DFT results

| Compound | Symmetry | System | Functional | Remark | E_surf [J/m²] |
|---|---|---|---|---|---|
| Ag2InY3 | P4/mmm | (101) facet, 6.8 Å thin film | PET-OMAD-S (machine-learned potential) | - | 1.17 |
| CsI3Zn | C2/m | (001) facet, 12.3 Å thin film | HSE | - | 0.03 |
| Cu2Se | P43212 | (001) facet | r²SCAN | perhaps lowered by a distortion | 0.37 |
| Cl5Cs2Tl3 | C2/m | (100) facet, 13.3 Å thin film | LDA | doubtful: it includes the strain energy of another functional's geometry | 0.25 |
| AuPS4 | P-1 | (110) facet, S termination above S and S | r²SCAN+rVV10 | - | 0.11 |
| Hf2ZnN | P63/mmc | (10-10) surface | r²SCAN | - | 1.66 |
| LaScNi2Ga2 | P-3m1 | (10-10) surface, 11.0 Å film | HSE | doubtful: it includes the strain energy of another functional's geometry | 1.62 |
| Ge3P4 | Pnma | (110) facet | r²SCAN | may be polar | 0.48 |
| La6PS5 | C2/m | (010) facet, 6.2 Å thin film | r²SCAN | - | 1.01 |
| Al14Mg3O24 | Cm | (10-1) facet | r²SCAN | - | 1.53 |
| C16H20CoN14S2 | P-1 | (101) facet, S termination above H, half a plane of H4N2, 2 C, C2HN and H | r²SCAN+rVV10 | - | 0.16 |
| LaNi2Si2 | I4/mmm | (001) facet, half a plane of La termination above Si | r²SCAN | - | 1.51 |
| 4H-BaRhO3 | P63/mmc | (10-11) surface | r²SCAN | - | 1.02 |
| InGa2Al2Sb5 | C2 | (102) surface | r²SCAN+rVV10 | - | 0.69 |
| TaNiB | Cmcm | (010) surface, ending in Ni over Ta | r²SCAN | - | 3.04 |
| K2MgPb | Cmcm | (100) facet | r²SCAN | - | 0.24 |